Computed values

Task: estimate the HSE06 with spin–orbit coupling result for PbSnTe2 in P4/mmm.
Answer: intrinsic Seebeck coefficient at 300 K with DOS scattering 4 μV/K, intrinsic Seebeck coefficient at 600 K with DOS scattering 0 μV/K and intrinsic Seebeck coefficient at 900 K with DOS scattering -8 μV/K

Q: What does r²SCAN give for Ta5Mo4Mn in P4/mmm?
A: The density of states at the Fermi energy including spin-orbit interaction is 0.51 per eV per atom.

Task: estimate the r²SCAN+rVV10 and r²SCAN result for ordered Sn$_{0.25}$Ge$_{0.75}$Se in Pm.
Answer: largest longitudinal piezoelectric stress constant 0.39 C/m², maximum d$_{33}$ over all directions 13.7 pC/N, max. piezo charge constant d (shear mode) 16.2 pC/N, abs(d$_h$) 11.8 pC/N, maximum longitudinal piezoelectric voltage coefficient g$_{33}$* 71.7 mV m/N and square of the maximum thickness-mode electromechanical coupling factor 2.0 %

Q: What does HSE06 give for Ni$_2$MnV$_3$(PO$_4$)$_6$ in P1?
A: The calculated E$_g$ is 1.6 eV.

Q: What does HSE06+D3 give for C$_2$H$_9$N$_4$O$_4$P in Cc (at 2 GPa) (remark: doubtful)?
A: The average electron effective mass is 3.45 m_0.

Task: estimate the HSE06 result for Be2O(NO3)2 in Pa-3.
Answer: calculated E$_g$ 3.3 eV

Q: What does r²SCAN give for Mg$_2$AlTaN$_4$ in Pmn2$_1$ (temperature: 300 K)?
A: The phonon thermal conductivity (κ$_{ph}$) is 48 W m⁻¹ K⁻¹, the lattice thermal conductivity κ$_{pure}$ of isotopically pure material is 49 W m⁻¹ K⁻¹, the κ$_{ph}$ with boundary scattering for 100 nm grains is 15 W m⁻¹ K⁻¹, the phonon thermal diffusivity is 21 mm²/s, the C$_V$/V is 2.31 MJ/(m³ K) and the heat-capacity-weighted anharmonic linewidth (% of frequency) is 0.45.

Q: What does PET-OMat-S (machine-learned potential) give for neutral Sc on the In site (ScIn) (site 1 of 2) in NaScIn$_2$Cl$_6$ in R3 (30-site supercell, all Δμ = 0 relative to the elemental phases)?
A: The formation enthalpy is -0.5 eV.

Q: What does r²SCAN give for Zr4GaAlC2 in P-6m2?
A: The closest Zr–C contact distance is 2.30 angstrom, the closest Zr–Ga contact distance is 2.98 angstrom and the closest Zr–Al contact distance is 3.05 angstrom.

Q: What does HSE12s give for InSbSSe2 in P3m1?
A: The calculated E$_g$ is 0.8 eV.

Q: What does GGA-PBEsol give for the (001) surface of K2NbCl2Br4 in C2/m (11.8 Å film)?
A: The calculated E$_g$ is 0.0 eV.

Task: estimate the r²SCAN result for ordered ZnGa$_{2.5}$Al$_{0.5}$ in Immm.
Answer: elastic tensor component C$_{11}$ 84.4 GPa, elastic tensor component C$_{12}$ 68.5 GPa, elastic tensor component C$_{13}$ 59.4 GPa, elastic tensor component C$_{22}$ 69.1 GPa, elastic tensor component C$_{23}$ 59.7 GPa and elastic tensor component C$_{33}$ 82.0 GPa

Task: estimate the HSE06 with r²SCAN's spin-orbit shift result for InOBr on In2Se3-tet.
Answer: calculated bandgap of In$_2$Se$_3$-tet 1.50 eV and calculated bandgap of InOBr 3.65 eV

Q: What does HSE06+BSE give for CAtN in R3m?
A: The binding energy of the lowest Q = 0 exciton is 1.529 eV, the E$_X$ (lowest bright state) is 4.472 eV and the refractive index at λ = 589 nm from the Bethe–Salpeter equation is 2.083.

Task: estimate the r²SCAN result for TaTiNb4Mo6 in Cmmm (2 + 2 superlattice).
Answer: avg. distance from Ta to its 8 NNs 2.785 angstrom

Q: What does r²SCAN give for Pb$_2$IrF$_8$ in C2/m?
A: The average partial charge on lead by Bader partitioning is 1.66 e, the average partial charge on iridium by Bader partitioning is 2.18 e and the average partial charge on fluorine by Bader partitioning is -0.69 e.

Q: What does r²SCAN+rVV10 shifted to the HSE06 gap give for C16H12ClN3S in P-1?
A: The calculated onset energy in excess of the band gap E$_g$ is 0.00 eV, the E$_{onset}$ (direct absorption, α = 10/μm) is 2.89 eV, the absorption coefficient at 589 nm from direct transitions is 0.00 per μm and the ideal solar conversion efficiency of a 0.5 micron thick PV cell without phonon-assisted absorption is 5.9 %.

Task: estimate the r²SCAN+rVV10 result for ZnTe(100) (F$\bar{4}$3m)/BaNiF$_6$(11$\bar{2}$0) (R$\bar{3}$m).
Answer: work of separation (WoS) 0.682 J/m^2, minimum distance across the interface d$_{min}$ 1.95 angstrom and dipole potential step across the interface -1.72 eV

Task: estimate the r²SCAN+rVV10 result for a-Bi$_{14.5}$W$_{12.6}$Te$_{4.4}$O$_{68.5}$ (remark: a learned potential made the glass).
Answer: harmonic heat capacity at 500 K 0.318 J g⁻¹ K⁻¹ and harmonic heat capacity at 600 K 0.328 J g⁻¹ K⁻¹

Q: What does HSE06 give for Ca$_2$MgCu$_3$Sn$_4$ in C222?
A: The electronic density of states near the Fermi level (within about 0.4 eV) is 0.317 states/eV per atom.

Task: estimate the HSE06 result for a (101) slab of Ag$_2$GaBSe$_4$ in I$\bar{4}$ (Se termination above B, from the bulk band edges).
Answer: surface electron affinity χ 4.2 eV

Q: What does r²SCAN+rVV10 give for Fe$_2$SBr$_2$ in C2/m?
A: The mass per unit volume is 4.48 g/cc, the energy relative to competing phases is 21 meV/atom, the atomisation energy per atom is 3.79 eV atom⁻¹ and the electronic density of states at the Fermi level N(E$_F$) is 0.29 per eV per atom.

Q: What does PET-OMat-S (machine-learned potential) give for Na$_2$SrPbBr$_6$ in R3?
A: The lowest ω$_{opt}$(Γ) (< 0 if imaginary) is 43.82 1/cm.

Task: estimate the r²SCAN result for BaCa$_3$Pd in Pm$\bar{3}$m.
Answer: mass per unit volume 3.095 g/cc, mean NN distance 3.141 angstrom, a-axis length 5.802 angstrom and average nearest-neighbor distance at the 2-coordinate Ca site 2.901 angstrom

Task: estimate the r²SCAN+U result for a (010) slab of double perovskite Ca$_2$FeOsO$_6$ (a half-occupied layer of O termination above a half-occupied layer of O, Ca, O, FeOs, O, Ca, 2 O, 2 O and Ca, from the bulk band edges).
Answer: valence band maximum below the vacuum level 5.1 eV

Task: estimate the rev-vdW-DF2 result for ZrMo$_4$O$_{14}$ in P$\bar{1}$.
Answer: magnetization M 0.0 Bohr magnetons per atom

Task: estimate the r²SCAN result for orthorhombic CePd5Ge3 in Pnma.
Answer: mean atomic volume 17 A^3/atom

Q: What does r²SCAN give for ScMgRuCu in F$\bar{4}$3m?
A: The average partial charge on scandium by Bader partitioning is 1.49 e, the average partial charge on magnesium by Bader partitioning is 1.56 e, the average partial charge on ruthenium by Bader partitioning is -1.99 e and the average partial charge on copper by Bader partitioning is -1.06 e.

Task: estimate the r²SCAN+rVV10 result for a-SiTe (atomic ratio Si:Te = 17:83) (remark: a learned potential made the glass; this method failed its lab check; its conductivities tend to be low).
Answer: Allen–Feldman thermal conductivity κ$_{AF}$ at T = 600 K 0.117 W m⁻¹ K⁻¹

Q: What does r²SCAN with HSE06 band edges give for F substituting for Se (FSe) in GaPSeS$_3$ in P1?
A: The luminescence band width at 300 K for capture of an electron by the defect with charge 0 is 0.55 eV.

Task: estimate the r²SCAN result for C15 SrIr$_2$.
Answer: main component V$_{zz}$ of the EFG tensor at Sr 0.00 ×10²¹ V/m²

Q: What does r²SCAN give for a disordered solid solution of Lu$_{1.8}$In$_{0.2}$Si$_2$O$_7$ in C2/m?
A: The mixing energy is 1.4 meV/atom, the mixing enthalpy interaction parameter is 0.085 eV per shared site, the mass per unit volume is 6.12 g/cc and the volume in excess of the Vegard's law prediction is 0.0 %.